Simulation summary

1. W2Mo2SSe7 [P3m1], +1% biaxial strain in the (0001) plane: DFT-PBEsol orientationally averaged effective hole mass (harmonic average) 1.027 m_0
2. BeHgZn3Se5 [Imm2]: DFT-PBEsol orientationally averaged effective hole mass (harmonic average) 0.215 m_0, Hill-averaged shear modulus GH 27.26 GPa, polycrystalline Young's modulus (Hill) 71.75 GPa, Poisson's ratio (Hill) 0.316, longitudinal wave speed cL in a polycrystal 4.134 km/s
3. SnGe4SiN8 [R3m]: DFT-r2SCAN orientationally averaged effective hole mass (harmonic average) 0.730 m_0
4. AlAsBa2O6 [No. 225]: rSCAN (remark: doubtful) orientationally averaged effective hole mass (harmonic average) 1.049 m_0
5. CdO2Pb [No. 25], external pressure of 8 GPa: r2SCAN+rVV10 (remark: doubtful) orientationally averaged effective hole mass (harmonic average) 1.699 m_0
6. LiAgF2 [Pmma]: DFT-PBEsol (remark: doubtful: the gap is so narrow that the bands may be inverted) orientationally averaged effective hole mass (harmonic average) 1.684 m_0
7. Al2STe2 [I41md]: DFT-PBEsol orientationally averaged effective hole mass (harmonic average) 0.330 m_0
8. SrO [P63/mmc]: DFT-r2SCAN orientationally averaged effective hole mass (harmonic average) 0.845 m_0, median energy of optical excitations 9.003 eV
9. BaF6KLa [No. 143]: PBEsol+D3(BJ) (remark: doubtful) orientationally averaged effective hole mass (harmonic average) 2.117 m_0
10. CaCdF6Hg [No. 44]: r2SCAN+D4 (remark: doubtful) orientationally averaged effective hole mass (harmonic average) 3.297 m_0
11. N2O6Pd [No. 14], free-standing 2D crystal, 2-layer-thick film: rVV10 orientationally averaged effective hole mass (harmonic average) 3.293 m_0
12. CaCdHP [No. 186], (0001)-plane biaxial strain: -1%: DFT (LDA) orientationally averaged effective hole mass (harmonic average) 0.508 m_0
13. Hf2In3Ir3Mg3Zr [No. 44]: DFT (LDA) (remark: doubtful) orientationally averaged effective hole mass (harmonic average) 0.551 m_0
14. LiAgPbSe2 [P2/c]: DFT-PBEsol orientationally averaged effective hole mass (harmonic average) 0.540 m_0
15. strontium zinc oxide [No. 166]: DFT-PBEsol orientationally averaged effective hole mass (harmonic average) 1.326 m_0, Hill-averaged shear modulus GH 13.99 GPa, polycrystalline Young's modulus (Hill) 39.18 GPa, elastic tensor component C11 84.53 GPa, elastic tensor component C12 35.97 GPa
16. AcNa2S4Y [No. 10]: DFT-r2SCAN (remark: doubtful) orientationally averaged effective hole mass (harmonic average) 1.405 m_0
17. HgO7V2Zn [No. 5], C2 ordering, 33% unlike pairs: LDA+U orientationally averaged effective hole mass (harmonic average) 2.404 m_0
18. BeCdHgTe3 [No. 156]: DFT-PBEsol orientationally averaged effective hole mass (harmonic average) 0.127 m_0, Hill-averaged shear modulus GH 17.18 GPa, polycrystalline Young's modulus (Hill) 45.74 GPa, elastic tensor component C11 66.19 GPa, elastic tensor component C12 31.51 GPa
19. InO12Y7 [No. 6]: AK13 (remark: doubtful) orientationally averaged effective hole mass (harmonic average) 2.618 m_0
20. BaBiCuS3 [No. 11], +1.5% [010] uniaxial strain, lateral dimensions fixed: DFT-PBEsol (remark: doubtful) orientationally averaged effective hole mass (harmonic average) 1.516 m_0
21. Pb3Se2Te2Zn [No. 25]: MS-B86bl (remark: doubtful) orientationally averaged effective hole mass (harmonic average) 0.286 m_0
22. ordered In0.375Ga0.5Al0.125N [No. 6]: TASK orientationally averaged effective hole mass (harmonic average) 0.501 m_0, median energy of optical excitations 8.207 eV
23. C5FeO5 [No. 15], (100) in-plane biaxial strain of +2.4%, no out-of-plane cell relaxation: r2SCAN+D3(BJ) (remark: doubtful) orientationally averaged effective hole mass (harmonic average) 7.065 m_0
24. AgGaS3Zn [No. 8]: DFT-PBEsol (remark: doubtful) orientationally averaged effective hole mass (harmonic average) 1.054 m_0
25. PbS2Sn2Te [No. 36]: DFT-r2SCAN (remark: doubtful) orientationally averaged effective hole mass (harmonic average) 0.288 m_0
26. Cl4CoCu2 [No. 121]: DFT-r2SCAN (remark: doubtful) orientationally averaged effective hole mass (harmonic average) 2.438 m_0
27. Mg2CdSe2Te [Cmc21]: DFT-r2SCAN orientationally averaged effective hole mass (harmonic average) 0.559 m_0
28. F6GeLiRb [No. 149]: DFT-PBEsol (remark: doubtful) orientationally averaged effective hole mass (harmonic average) 7.825 m_0
29. indium disilicate [No. 11], [100] axis strained uniaxially by +1.5%: DFT-r2SCAN (remark: doubtful) orientationally averaged effective hole mass (harmonic average) 3.758 m_0
30. InAl3P3Sb [P3m1]: DFT (LDA) (remark: doubtful: the gap is so narrow that the bands may be inverted) orientationally averaged effective hole mass (harmonic average) 0.258 m_0
31. Ce2HfO6 [P-3m1], -3% uniaxial strain along [0001]: DFT-r2SCAN orientationally averaged effective hole mass (harmonic average) 1.746 m_0, total energy per atom referenced to zero strain 6.883 meV per atom, uniaxial stress σ (positive in tension) -5.723 GPa
32. AcHO2 [P21/m]: DFT-r2SCAN (remark: doubtful) orientationally averaged effective hole mass (harmonic average) 3.809 m_0